Computed values

Q: What does r2SCAN with HSE06 band edges give for Al at the Zn position in ZnBe3Te4 (P-43m, cubic) (growth conditions most conducive to defect formation)?
A: The defect formation energy ΔHD,q (q = +1, EF = EV) is -0.85 eV and the defect formation energy ΔHD,q (q = -1, EF = EV) is 4.12 eV.

Task: estimate the r2SCAN+rVV10 with HSE06 band edges result for N on Te's site in CuZn2AlTe4 (I-42m) (in the growth that favours it most).
Answer: defect formation energy ΔHD,q (q = 0, EF = EV) 3.91 eV and defect formation energy ΔHD,q (q = -1, EF = EV) 3.96 eV

Q: What does r2SCAN with HSE06 band edges give for Se on B's site in Cu2InBSe4 (I-4) (in the growth that favours it most)?
A: The defect formation energy ΔHD,q (q = -3, EF = EV) is 5.40 eV.

Q: What does r2SCAN with HSE06 band edges give for O vacancy in LaAgOTe (P4/nmm) (in the growth that favours it most) (remark: further charges may be stable)?
A: The defect formation energy ΔHD,q (q = +2, EF = EV) is 0.45 eV, the defect formation energy ΔHD,q (q = +1, EF = EV) is 1.06 eV and the defect formation energy ΔHD,q (q = 0, EF = EV) is 2.65 eV.

Q: What does r2SCAN with HSE06 band edges give for Sn at the Bi position in Bi2Ti2O7 (C2/m, monoclinic) (growth conditions most conducive to defect formation)?
A: The defect formation energy ΔHD,q (q = +1, EF = EV) is -1.40 eV, the defect formation energy ΔHD,q (q = 0, EF = EV) is 1.60 eV and the defect formation energy ΔHD,q (q = -1, EF = EV) is 3.51 eV.

Q: What does r2SCAN with HSE06 band edges give for N at the O position in Mg3ZnO4 (Pmmm, orthorhombic) (2s site at (0.5, 0, 0.24), at the chemical potential limit giving the lowest defect formation energy)?
A: The defect formation energy ΔHD,q (q = 0, EF = EV) is 3.16 eV and the defect formation energy ΔHD,q (q = -1, EF = EV) is 5.00 eV.

Q: What does r2SCAN with HSE06 band edges give for C on N's site in LiSi2N3 (Cmc21) (site 8b at 0.2 0.36 0.13, in the growth that favours it most)?
A: The defect formation energy ΔHD,q (q = +1, EF = EV) is 1.39 eV, the defect formation energy ΔHD,q (q = 0, EF = EV) is 1.83 eV and the defect formation energy ΔHD,q (q = -1, EF = EV) is 3.93 eV.

Task: estimate the r2SCAN with HSE06 band edges result for a Zn vacancy defect in LaZnPO (P4/nmm, tetragonal) (growth conditions most conducive to defect formation) (remark: further charges may be stable).
Answer: defect formation energy ΔHD,q (q = +2, EF = EV) 1.50 eV, defect formation energy ΔHD,q (q = 0, EF = EV) 1.63 eV and defect formation energy ΔHD,q (q = -2, EF = EV) 2.13 eV

Q: What does r2SCAN+rVV10 with HSE06 band edges give for Ni on Zn's site in Zn2TeSe (Cm) (site 2a at 0.24 0 0.75, in the growth that favours it most)?
A: The defect formation energy ΔHD,q (q = +1, EF = EV) is 0.91 eV, the defect formation energy ΔHD,q (q = 0, EF = EV) is 0.76 eV, the defect formation energy ΔHD,q (q = -1, EF = EV) is 1.97 eV and the defect formation energy ΔHD,q (q = -2, EF = EV) is 4.33 eV.

Task: estimate the r2SCAN with HSE06 band edges result for Pr at the Y position in gamma-Y2Si2O7 (growth conditions most conducive to defect formation).
Answer: defect formation energy ΔHD,q (q = 0, EF = EV) 0.29 eV

Q: What does r2SCAN+rVV10 with HSE06 band edges give for Sn on In's site in BiIn2GaS6 (P21/m) (site 2e at 0.45 0.25 0.36, in the growth that favours it most)?
A: The defect formation energy ΔHD,q (q = +1, EF = EV) is -1.39 eV and the defect formation energy ΔHD,q (q = -1, EF = EV) is 2.63 eV.

Q: What does r2SCAN+rVV10 with HSE06 band edges give for a W vacancy defect in WMoS4 (P-6m2, hexagonal) (growth conditions most conducive to defect formation)?
A: The defect formation energy ΔHD,q (q = -4, EF = EV) is 8.86 eV.

Q: What does r2SCAN with HSE06 band edges give for Sn on the Cu site in kiddcreekite (Cu6SnWS8) (growth conditions most conducive to defect formation) (remark: further charges may be stable)?
A: The defect formation energy ΔHD,q (q = +1, EF = EV) is 0.68 eV and the defect formation energy ΔHD,q (q = 0, EF = EV) is 2.24 eV.

Task: estimate the r2SCAN with HSE06 band edges result for interstitial H in SrLaMgTaO6 (Pc) (in the growth that favours it most).
Answer: defect formation energy ΔHD,q (q = +1, EF = EV) -1.66 eV and defect formation energy ΔHD,q (q = -1, EF = EV) 6.42 eV

Q: What does r2SCAN with HSE06 band edges give for As at the Sb position in PtSiSb (Pbca, orthorhombic) (growth conditions most conducive to defect formation)?
A: The defect formation energy ΔHD,q (q = 0, EF = EV) is 0.22 eV.

Q: What does r2SCAN with HSE06 band edges give for Zr at the Lu position in Lu2WO6 (P2/c, monoclinic) (4g position, fractional coordinates 0.3, 0.32, 0.92, growth environment where the defect forms most readily) (remark: further charges may be stable)?
A: The defect formation energy ΔHD,q (q = +1, EF = EV) is -3.59 eV and the defect formation energy ΔHD,q (q = 0, EF = EV) is 0.15 eV.

Q: What does r2SCAN with HSE06 band edges give for C at the N position in MgAl2SiN4 (I-42m, tetragonal) (growth conditions most conducive to defect formation)?
A: The defect formation energy ΔHD,q (q = +3, EF = EV) is 1.03 eV, the defect formation energy ΔHD,q (q = +2, EF = EV) is 0.72 eV, the defect formation energy ΔHD,q (q = +1, EF = EV) is 1.08 eV, the defect formation energy ΔHD,q (q = 0, EF = EV) is 1.94 eV and the defect formation energy ΔHD,q (q = -1, EF = EV) is 4.46 eV.

Task: estimate the r2SCAN+rVV10 with HSE06 band edges result for Ge on In's site in zinc-blende InAs (F-43m) (in the growth that favours it most).
Answer: defect formation energy ΔHD,q (q = +1, EF = EV) -0.14 eV and defect formation energy ΔHD,q (q = 0, EF = EV) 0.29 eV

Q: What does r2SCAN with HSE06 band edges give for F at the S position in Sc2SeS2 (Immm, orthorhombic) (growth conditions most conducive to defect formation)?
A: The defect formation energy ΔHD,q (q = +1, EF = EV) is -0.70 eV and the defect formation energy ΔHD,q (q = 0, EF = EV) is 1.41 eV.

Task: estimate the r2SCAN with HSE06 band edges result for N on the Si site in α-Si3N4 (6c site (0.08, 0.51, 0), most favorable growth conditions for this defect) (remark: further charges may be stable).
Answer: defect formation energy ΔHD,q (q = +1, EF = EV) 8.22 eV, defect formation energy ΔHD,q (q = 0, EF = EV) 9.44 eV, defect formation energy ΔHD,q (q = -1, EF = EV) 12.61 eV, defect formation energy ΔHD,q (q = -2, EF = EV) 16.18 eV and defect formation energy ΔHD,q (q = -3, EF = EV) 20.36 eV

Q: What does r2SCAN with HSE06 band edges give for Fe at the Mg position in MgHgO2 (R-3m, rhombohedral) (μi fixed by the host's decomposition phases)?
A: The defect formation energy ΔHD,q (q = -1, EF = EV) is 4.80 eV.

Q: What does r2SCAN with HSE06 band edges give for a Na vacancy defect in NaPO3NH3 (P63, hexagonal) (μi fixed by the host's decomposition phases) (remark: further charges may be stable)?
A: The defect formation energy ΔHD,q (q = 0, EF = EV) is 2.55 eV and the defect formation energy ΔHD,q (q = -1, EF = EV) is 4.40 eV.

Task: estimate the r2SCAN with HSE06 band edges result for Al at the Zn position in Ruddlesden-Popper K3Zn2F7 (growth conditions most conducive to defect formation) (remark: further charges may be stable).
Answer: defect formation energy ΔHD,q (q = +1, EF = EV) -3.87 eV

Q: What does r2SCAN+rVV10 with HSE06 band edges give for O at the As position in Li2Ba2SbAs (P-6m2, hexagonal) (growth conditions most conducive to defect formation)?
A: The defect formation energy ΔHD,q (q = +1, EF = EV) is 1.17 eV.